DFT results

vdW-DF2 gives orthorhombic Ti$_3$V$_3$Mo$_2$WCo$_3$ (Imm2, no. 44) a conventional cell volume of 349.5 Å³, a number of atoms in the cell of 24 and a volume per atom of 14.56 Å³. DFT (r2SCAN) predicts that tetragonal B$_5$N$_4$As (I$\bar{4}$m2, no. 119) has a conventional cell volume (20 atoms) of 144.2 Å³.